Calculated properties

Task: estimate the r2SCAN result for YSc2Se3 (P-3m1).
Answer: electronic DOS g(EF) 0.558 per eV per atom